Task: estimate the the RPA on a reaction (on r2SCAN's orbitals) result for cubic Mg<sub>2</sub>FeH<sub>6</sub> (Fm-3m) (reaction: release_H2).
Answer: ΔE<sub>RPA</sub> for H<sub>2</sub> evolution 0.85 eV per molecule